- hexagonal lanthanum oxide (space group P-3m1, No. 164): PET-MAD-S 1.6 (machine-learned potential) conventional cell volume (Z = 1) 81.51 Å³
- half-Heusler titanium cobalt antimonide (space group F-43m, No. 216): WC conventional cell volume 199.9 Å³, number of formula units Z 4
- Ru2InPb3 (space group Fmmm, No. 69): r2SCAN conventional cell volume (24 atoms) 559.9 Å³, volume per atom 23.33 Å³
- MnPtAs (space group P4/nmm, No. 129): PBE conventional cell volume 99.06 Å³, number of formula units Z 2
- LaBiI6 (space group P-6, No. 174): r2SCAN+rVV10 conventional cell volume 326.4 Å³, number of formula units Z 1, volume per atom 40.80 Å³
- G-phase Mg6Ni16Ge7: r2SCAN conventional cell volume (Z = 4) 1495 Å³, volume per atom 12.89 Å³
- HfZr2GeO8 (space group I-4, No. 82): PBE conventional cell volume (Z = 2) 267.8 Å³
- fcc iron (space group Fm-3m, No. 225): PBE conventional cell volume (4 atoms) 42.18 Å³
- Sr3HfNb2O9 (space group P4/mmm, No. 123): PBEsol conventional cell volume 198.4 Å³, number of formula units Z 1
- GaGeTe (gallium germanium telluride) (space group R-3m, No. 166): r2SCAN+rVV10 conventional cell volume (hexagonal axes) 500.0 Å³, number of atoms in the cell 18
- cubic Laves phase GdMn2: r2SCAN+rVV10 conventional cell volume 483.1 Å³, number of formula units Z 8, volume per atom 20.13 Å³
- ZrNbMoRu (space group F-43m, No. 216): MACE-MPA-0 (machine-learned potential) conventional cell volume (Z = 4) 274.5 Å³
- SrRuTeO6 (space group P312, No. 149): r2SCAN conventional cell volume 127.7 Å³, number of formula units Z 1
- Hg2SeTe (space group P3m1, No. 156): PBE conventional cell volume 135.5 Å³, number of atoms in the cell 4
- NiTi11O24 (space group Pmmm, No. 47): r2SCAN+U conventional cell volume 371.2 Å³, number of atoms in the cell 36
- Fe2PtNi (space group Pmm2, No. 25): PBEsol conventional cell volume 145.7 Å³, number of formula units Z 3
- Sc2TcO5 (space group C2/c, No. 15): r2SCAN conventional cell volume 377.3 Å³, number of formula units Z 4
- Au9Cu2Ag (space group Cmmm, No. 65): EAM (force field) conventional cell volume 387.5 Å³, number of formula units Z 2
- U2MoWN8 (space group I4/mmm, No. 139): HSE06 conventional cell volume 256.2 Å³, number of formula units Z 2
- NbV5C4 (space group P4/m): LDA conventional cell volume 93.86 Å³, number of atoms in the cell 10
- Y3GeTaCl5 (space group P2_1/m, No. 11): r2SCAN+rVV10 conventional cell volume (80 atoms) 1989 Å³
- Sc4Ni2Ir (space group R-3m, No. 166): r2SCAN conventional cell volume (hexagonal axes, 21 atoms) 374.2 Å³
- CrNi5 (space group Cmmm, No. 65): r2SCAN conventional cell volume 130.0 Å³, number of atoms in the cell 12
- K2HfF6 (space group Fm-3m): r2SCAN conventional cell volume (Z = 4) 615.6 Å³